Hf2RhGe2 (#12) / DFT (r2SCAN) / mean interband ε2 from 800 to 2500 nm: 28